Na2Ga2Te3 (C2/m) | DFT-HSE06 | theoretical least direct gap: 1.91 eV | theoretical band gap with spin-orbit coupling: 1.79 eV | theoretical least direct gap with spin-orbit coupling: 1.79 eV